## monoclinic PbSiSn2 (Cm, No. 8)
PET-OMat-S (machine-learned potential) results
cell volume: 539.0 Å³
number of formula units Z: 4

## trigonal Fe5Si (P-3m1, No. 164)
r²SCAN results
unit cell volume (6 atoms): 68.72 Å³